First-principles data

r2SCAN run on AlIn3ScN5 in #160 finished: m_h* (harmonic average over directions) = 0.533 m_0, shear modulus (VRH average) = 57.20 GPa, VRH-averaged elastic modulus E = 152.4 GPa, elastic stiffness constant C11 = 243.1 GPa, elastic stiffness constant C12 = 107.8 GPa
r2SCAN run on InSbNb2O8 in #5 finished: m_h* (harmonic average over directions) = 1.189 m_0
PBEsol run on TaLi7O6 in #146, biaxially strained by +0.5% in the (10-10) plane finished: m_h* (harmonic average over directions) = 1.151 m_0, elastic strain energy = 0.101 meV/atom, mean in-plane normal stress in the tension-positive convention = 0.935 GPa
PBEsol run on Sc4S3O4 in Amm2 finished: m_h* (harmonic average over directions) = 0.662 m_0, shear modulus (VRH average) = 49.29 GPa, VRH-averaged elastic modulus E = 129.8 GPa, VRH Poisson's ratio = 0.316, aggregate compressional wave velocity V_P = 7.022 km/s